DFT results

Task: estimate the r2SCAN+rVV10 result for Y5CoSb2 (space group Pnma).
Answer: energy above hull 0.0 meV/atom, cohesive energy 4.83 eV/atom, states at Fermi level 0.47 per eV per atom, unenhanced Sommerfeld coefficient 8.80 mJ/(mol K²) and density 5.89 g/cm³

Q: What does r²SCAN give for Sc2CrGaC (space group P4/mmm)?
A: The energy above hull is 45 meV/atom, the cohesive energy is 4.95 eV/atom, the states at Fermi level is 0.44 per eV per atom, the unenhanced Sommerfeld coefficient is 5.20 mJ/(mol K²) and the density is 4.65 g/cm³.

Task: estimate the r2SCAN+rVV10 result for InIrF6 (space group C2/m).
Answer: vibrational entropy (50 K) 24.0 J/(mol K), vibrational entropy (100 K) 65.6 J/(mol K), vibrational entropy (200 K) 141.6 J/(mol K), vibrational entropy (298 K) 202.4 J/(mol K), vibrational entropy (600 K) 327.2 J/(mol K) and vibrational entropy (1000 K) 425.6 J/(mol K)

Q: What does r2SCAN+rVV10 give for gallium(III) iodide (GaI3) (space group P21/c)?
A: The isochoric heat capacity (50 K) is 60.8 J/(mol K), the isochoric heat capacity (100 K) is 81.6 J/(mol K), the isochoric heat capacity (200 K) is 93.6 J/(mol K), the isochoric heat capacity (298 K) is 96.8 J/(mol K), the isochoric heat capacity (600 K) is 99.2 J/(mol K) and the isochoric heat capacity (1000 K) is 99.6 J/(mol K).
As measured, GaI3 (phase not stated) has a heat capacity of 100 J/(mol K) (298 K).

Task: estimate the PBEsol+DMFT result for NiInSn (space group Ima2).
Answer: electronic heat capacity coefficient γ 4.032 mJ/(mol K²)

Q: What does r²SCAN give for Sc4CCl5 (space group C2/m)?
A: The energy above hull is 0.0 meV/atom, the cohesive energy is 4.99 eV/atom, the states at Fermi level is 0.40 per eV per atom, the unenhanced Sommerfeld coefficient is 9.4 mJ/(mol K²) and the density is 3.10 g/cm³.

Q: What does r²SCAN give for Zr5Rh3 (space group P63/mcm)?
A: The energy above hull is 19 meV/atom, the cohesive energy is 6.24 eV/atom, the states at Fermi level is 0.84 per eV per atom, the unenhanced Sommerfeld coefficient is 15.92 mJ/(mol K²) and the density is 8.26 g/cm³.

Q: What does r2SCAN+rVV10 give for melt-quenched amorphous Ta2O5-HfO2-Sc2O3 (27.2 mol% Ta2O5 and 19.9 mol% Sc2O3, balance HfO2) (remark: a learned potential made the glass)?
A: The vibrational entropy at 300 K is 2.36 k_B per atom and the zero-point energy is 69.9 meV/atom.